A (0001)-oriented surface of MgRh2SnO6 (magnesium rhodium tin oxide) (R3, No. 146) (Sn-terminated, with 3 O beneath) was studied in r2SCAN, where its work function φ equals 4.77 eV. Within r2SCAN, a (110)-oriented surface of V-W compound V3W5 (P4/mmm, No. 123) (6.5 Å thick film) is found to have a work function φ of 4.90 eV. A (110)-oriented surface of Hf-Sn compound Hf3Sn (Cmcm, No. 63) was studied in r2SCAN+rVV10, where its work function φ equals 4.22 eV. The (010) surface of Cu2AsSe2S (Cmc21) (3.7 Å film) was studied in r2SCAN, where its work function φ equals 5.54 eV. Within r2SCAN, a (11-20)-oriented surface of Y-Sc-Mg compound YSc2Mg6 (P6/mmm, No. 191) (terminated by Mg (out of 3 Mg), with 2 Mg (out of 3 Mg) and YSc2 beneath) is found to have a work function φ of 3.52 eV. Within r2SCAN, the (100) surface of ZrB12 (Fm-3m) (ending in ZrB4 over 4 B) is found to have a work function φ of 3.91 eV. A (0001)-oriented surface of Zr5GeSb3 (P6_3/mcm, No. 193) was studied in r2SCAN, where its work function φ equals 3.37 eV. A (101)-oriented surface of La-Au-Ga-Sn compound LaAu2GaSn (P4/nmm, No. 129) (terminated by 2 La, with AuGa beneath) was studied in r2SCAN, where its work function φ equals 2.49 eV. A (010)-oriented surface of Li7Ge2 (lithium germanide) (Cmmm, No. 65) (Ge-terminated, with Li beneath) was studied in r2SCAN, where its work function φ equals 3.21 eV. A (100)-oriented surface of Mg2VRh5B2 (magnesium vanadium rhodium boride) (P4/mbm, No. 127) (B-terminated, with Rh beneath) was studied in r2SCAN, where its work function φ equals 5.01 eV. The (001) surface of Au3SnSb2 (I4/mmm) (ending in Au over Sb) was studied in r2SCAN, where its work function φ equals 4.53 eV. A (100)-oriented surface of Ti-In-Al compound Ti4In3Al (P4/mmm, No. 123) (terminated by In (out of In3Al), with 4 Ti beneath) was studied in r2SCAN, where its work function φ equals 3.95 eV.